Calculated properties

r2SCAN meta-GGA gives Fe3Pd8 [I4/mmm] a unit-cell volume (Z = 2) of 314.6 Å³.
SCAN gives AlInPd₂ [#225] a unit-cell volume of 250.3 Å³ and a number of formula units Z of 4.
r2SCAN meta-GGA predicts that Al₄Ce [#139] has a unit-cell volume of 205.9 Å³ and a number of formula units Z of 2.
TPSS predicts that zincblende NTa [#216] has a unit-cell volume (Z = 4) of 107.5 Å³.
PET-MAD-S 1.6 (machine-learned potential) gives kotulskite (PdTe) a unit-cell volume (Z = 2) of 87.62 Å³.
r2SCAN meta-GGA predicts that YHfRu2 [P4/mmm] has a unit-cell volume (Z = 1) of 72.44 Å³ and a volume per atom of 18.11 Å³.
r²SCAN+D3(BJ) gives Br₃La [#148] a unit-cell volume (hexagonal axes) of 964.2 Å³, a number of formula units Z of 6 and a volume per atom of 40.18 Å³.
r2SCAN meta-GGA gives F₅HgRb₂ [#123] a unit-cell volume of 166.1 Å³ and a number of formula units Z of 1.